| Formula | Space group | Theory | Result |
|---|---|---|---|
| Pt2Mo-type Ni2Mo | Immm | r2SCAN meta-GGA | Ni quadrupolar coupling constant C_Q (absolute value) 12.3 MHz; highest zero-field quadrupole resonance frequency of the Ni nuclei 6.84 MHz |
| C20H20MnN2O8 | P-1 | r2SCAN+rVV10 | Mn quadrupolar coupling constant C_Q (absolute value) 12.3 MHz; highest zero-field quadrupole resonance frequency of the Mn nuclei 3.51 MHz |
| MgBa2B6O12 | R-3 | r2SCAN meta-GGA | Mg quadrupolar coupling constant C_Q (absolute value) 2.96 MHz; highest zero-field quadrupole resonance frequency of the Mg nuclei 0.888 MHz; V_zz at the B nucleus 2.57 ×10²¹ V/m²; asymmetry parameter η of the B EFG tensor 0.67; B quadrupolar coupling constant C_Q (absolute value) 2.53 MHz; highest zero-field quadrupole resonance frequency of the B nuclei 1.36 MHz |
| Y2GeMoO8 | I-4 | r2SCAN meta-GGA | Mo quadrupolar coupling constant C_Q (absolute value) 6.64 MHz; highest zero-field quadrupole resonance frequency of the Mo nuclei 1.99 MHz |
| Li2MnCl6 | P21/c | r2SCAN+U | Mn quadrupolar coupling constant C_Q (absolute value) 16.1 MHz; highest zero-field quadrupole resonance frequency of the Mn nuclei 4.58 MHz |
| La8RuIn2 | C2/m | r2SCAN meta-GGA | In quadrupolar coupling constant C_Q (absolute value) 95.7 MHz; highest zero-field quadrupole resonance frequency of the In nuclei 14.6 MHz |
| CaAl2O7B2 | R-3c | r2SCAN meta-GGA | Al quadrupolar coupling constant C_Q (absolute value) 11.1 MHz; highest zero-field quadrupole resonance frequency of the Al nuclei 3.32 MHz; V_zz at the B nucleus 2.72 ×10²¹ V/m²; asymmetry parameter η of the B EFG tensor 0.00; B quadrupolar coupling constant C_Q (absolute value) 2.67 MHz; highest zero-field quadrupole resonance frequency of the B nuclei 1.34 MHz |
| GaTa2B | P63/mmc | r2SCAN meta-GGA | Ga quadrupolar coupling constant C_Q (absolute value) 55.9 MHz; highest zero-field quadrupole resonance frequency of the Ga nuclei 28.0 MHz; V_zz at the B nucleus 0.07 ×10²¹ V/m²; asymmetry parameter η of the B EFG tensor 0.00; B quadrupolar coupling constant C_Q (absolute value) 0.072 MHz; highest zero-field quadrupole resonance frequency of the B nuclei 0.036 MHz |
| NiCa3Sr | P-1 | r2SCAN+rVV10 | Ni quadrupolar coupling constant C_Q (absolute value) 5.96 MHz; highest zero-field quadrupole resonance frequency of the Ni nuclei 3.33 MHz |
| Li2MoBr6 | R-3 | r2SCAN+U+rVV10 | Mo quadrupolar coupling constant C_Q (absolute value) 7.67 MHz; highest zero-field quadrupole resonance frequency of the Mo nuclei 2.30 MHz; V_zz at the Br nucleus 23.9 ×10²¹ V/m²; asymmetry parameter η of the Br EFG tensor 0.33; Br quadrupolar coupling constant C_Q (absolute value) 179 MHz; highest zero-field quadrupole resonance frequency of the Br nuclei 91.0 MHz |
| V4MnMgO12 | C2 | r2SCAN+U | Mn quadrupolar coupling constant C_Q (absolute value) 14.1 MHz; highest zero-field quadrupole resonance frequency of the Mn nuclei 3.83 MHz |
| Li2SbAsS4 | Imma | r2SCAN meta-GGA | As quadrupolar coupling constant C_Q (absolute value) 9.66 MHz; highest zero-field quadrupole resonance frequency of the As nuclei 5.09 MHz |
| Zn2AuCaSi | I4mm | r2SCAN meta-GGA | Zn quadrupolar coupling constant C_Q (absolute value) 7.26 MHz; highest zero-field quadrupole resonance frequency of the Zn nuclei 2.16 MHz; V_zz at the Si nucleus 1.47 ×10²¹ V/m²; asymmetry parameter η of the Si EFG tensor 0.00 |
| PdTiHf4 | P4/mmm | r2SCAN meta-GGA | Pd quadrupolar coupling constant C_Q (absolute value) 87.3 MHz; highest zero-field quadrupole resonance frequency of the Pd nuclei 26.2 MHz |
| In4Ni2MgCa | Amm2 | r2SCAN meta-GGA | Mg quadrupolar coupling constant C_Q (absolute value) 6.13 MHz; highest zero-field quadrupole resonance frequency of the Mg nuclei 1.68 MHz |
| Sn3NiMn2 | Cmmm | r2SCAN meta-GGA | Ni quadrupolar coupling constant C_Q (absolute value) 12.7 MHz; highest zero-field quadrupole resonance frequency of the Ni nuclei 6.60 MHz |
| Hf2MoIr | P4/mmm | r2SCAN meta-GGA | Mo quadrupolar coupling constant C_Q (absolute value) 3.48 MHz; highest zero-field quadrupole resonance frequency of the Mo nuclei 1.04 MHz |
| AlNiPt2 | I4/mmm | r2SCAN meta-GGA | Al quadrupolar coupling constant C_Q (absolute value) 2.34 MHz; highest zero-field quadrupole resonance frequency of the Al nuclei 0.633 MHz |
| InLaCa2N | P4/mmm | r2SCAN+rVV10 | La quadrupolar coupling constant C_Q (absolute value) 157 MHz; highest zero-field quadrupole resonance frequency of the La nuclei 33.6 MHz; V_zz at the In nucleus 2.09 ×10²¹ V/m²; asymmetry parameter η of the In EFG tensor 0.00; In quadrupolar coupling constant C_Q (absolute value) 39.0 MHz; highest zero-field quadrupole resonance frequency of the In nuclei 6.50 MHz |
| Sn2Mn3CuS8 | R3m | r2SCAN meta-GGA | Mn quadrupolar coupling constant C_Q (absolute value) 11.8 MHz; highest zero-field quadrupole resonance frequency of the Mn nuclei 3.24 MHz |
| Pd4TaTi | P4/mmm | r2SCAN meta-GGA | Ta quadrupolar coupling constant C_Q (absolute value) 86.5 MHz; highest zero-field quadrupole resonance frequency of the Ta nuclei 18.5 MHz |
| BaZnC2O6 | R-3 | r2SCAN meta-GGA | O quadrupolar coupling constant C_Q (absolute value) 7.91 MHz; highest zero-field quadrupole resonance frequency of the O nuclei 2.11 MHz |
| MgSr3I6Br2 | C2/m | r2SCAN+rVV10 | Br quadrupolar coupling constant C_Q (absolute value) 61.3 MHz; highest zero-field quadrupole resonance frequency of the Br nuclei 33.5 MHz |
| MnN2O6 | Pa-3 | r2SCAN+U | N quadrupolar coupling constant C_Q (absolute value) 0.358 MHz; highest zero-field quadrupole resonance frequency of the N nuclei 0.269 MHz; V_zz at the O nucleus 21.5 ×10²¹ V/m²; asymmetry parameter η of the O EFG tensor 0.68; O quadrupolar coupling constant C_Q (absolute value) 13.3 MHz; highest zero-field quadrupole resonance frequency of the O nuclei 3.72 MHz |
| ordered BaPt3Ga0.5Al0.5 | R-3m | r2SCAN meta-GGA | Ga quadrupolar coupling constant C_Q (absolute value) 59.4 MHz; highest zero-field quadrupole resonance frequency of the Ga nuclei 29.7 MHz; V_zz at the Al nucleus -4.61 ×10²¹ V/m²; asymmetry parameter η of the Al EFG tensor 0.00; Al quadrupolar coupling constant C_Q (absolute value) 16.3 MHz; highest zero-field quadrupole resonance frequency of the Al nuclei 4.90 MHz |
| ZnCu4Ca2Ge3 | P-4m2 | r2SCAN meta-GGA | Zn quadrupolar coupling constant C_Q (absolute value) 1.31 MHz; highest zero-field quadrupole resonance frequency of the Zn nuclei 0.392 MHz |
| Nb2TaScC4 | P2/m | r2SCAN meta-GGA | Ta quadrupolar coupling constant C_Q (absolute value) 451 MHz; highest zero-field quadrupole resonance frequency of the Ta nuclei 95.1 MHz |
| GaCo3Zr2 | P63/mmc | r2SCAN meta-GGA | Co quadrupolar coupling constant C_Q (absolute value) 21.4 MHz; highest zero-field quadrupole resonance frequency of the Co nuclei 4.20 MHz; V_zz at the Ga nucleus -0.13 ×10²¹ V/m²; asymmetry parameter η of the Ga EFG tensor 0.00; Ga quadrupolar coupling constant C_Q (absolute value) 0.544 MHz; highest zero-field quadrupole resonance frequency of the Ga nuclei 0.272 MHz |
| AlNi2Mg2 | Immm | r2SCAN meta-GGA | Ni quadrupolar coupling constant C_Q (absolute value) 13.9 MHz; highest zero-field quadrupole resonance frequency of the Ni nuclei 7.38 MHz; V_zz at the Al nucleus 4.63 ×10²¹ V/m²; asymmetry parameter η of the Al EFG tensor 0.61; Al quadrupolar coupling constant C_Q (absolute value) 16.4 MHz; highest zero-field quadrupole resonance frequency of the Al nuclei 4.63 MHz |
| TiNbCu | P4/nmm | r2SCAN meta-GGA | Nb quadrupolar coupling constant C_Q (absolute value) 18.2 MHz; highest zero-field quadrupole resonance frequency of the Nb nuclei 3.04 MHz; V_zz at the Cu nucleus -0.73 ×10²¹ V/m²; asymmetry parameter η of the Cu EFG tensor 0.00; Cu quadrupolar coupling constant C_Q (absolute value) 3.90 MHz; highest zero-field quadrupole resonance frequency of the Cu nuclei 1.95 MHz |
| RuV3Nb2 | R-3m | r2SCAN meta-GGA | V quadrupolar coupling constant C_Q (absolute value) 1.66 MHz; highest zero-field quadrupole resonance frequency of the V nuclei 0.354 MHz; V_zz at the Ru nucleus 1.65 ×10²¹ V/m²; asymmetry parameter η of the Ru EFG tensor 0.00; Ru quadrupolar coupling constant C_Q (absolute value) 18.3 MHz; highest zero-field quadrupole resonance frequency of the Ru nuclei 5.50 MHz |
| LaPd2Bi | P63/mmc | r2SCAN meta-GGA | Pd quadrupolar coupling constant C_Q (absolute value) 34.9 MHz; highest zero-field quadrupole resonance frequency of the Pd nuclei 10.5 MHz; V_zz at the Bi nucleus -33.1 ×10²¹ V/m²; asymmetry parameter η of the Bi EFG tensor 0.00; Bi quadrupolar coupling constant C_Q (absolute value) 337 MHz; highest zero-field quadrupole resonance frequency of the Bi nuclei 56.2 MHz |